formula	symmetry	case	functional	bulk modulus K [GPa]	experiment
magnesium cadmium gallium oxide MgCdGa$_{4}$O$_{8}$	No. 216	-	SevenNet-l3i5 (machine-learned potential)	160	-
Al-Ag compound Al$_{3}$Ag	No. 123	constrained to the Ru$_{3}$Ag lattice	MACE-MPA-0 (machine-learned potential)	172	-
silver indium selenide AgInSe$_{2}$	No. 166	-	PET-OMAD-S (machine-learned potential)	69	AgInSe2 (chalcopyrite, I-42d): bulk modulus = 42 GPa
potassium sodium gallium phosphide K$_{2}$NaGaP$_{2}$	No. 72	-	r2SCAN+rVV10	29	-
α-Li$_{3}$Sb	-	-	PBEsol	30	-
lanthanum vanadium nitride LaVN$_{2}$	No. 123	-	PBE	166	-
strontium arsenide SrAs	No. 189	-	r2SCAN	43	-
ordered Ta$_{0.5}$Nb$_{0.5}$Mo	No. 35	-	PBEsol	234	-